Formula, Symmetry, Case, Theory, Remark, Result
Ca7NbSi4O17F, #7, "O monovacancy (V_O), crystallographic site 2a located at 0.64, 0.27, 0.18", r²SCAN with HSE06 band edges, further charges may be stable, no. of unpaired electrons for defect charge +2 0.00; no. of unpaired electrons for defect charge +1 1
sodium cadmium aluminum oxide (NaCd2AlO4), #121, -, r²SCAN, -, effective mass of holes in the a–b plane 2.1 m_0; effective hole mass along the crystallographic c axis 1.5 m_0
CoBr2·6H2O, #12, -, HSE, -, computed energy band gap 4.7 eV
Li4Sr4Sb3As, #6, -, r²SCAN, -, clamped-ion permittivity ε∞ computed with the r2SCAN functional 8.34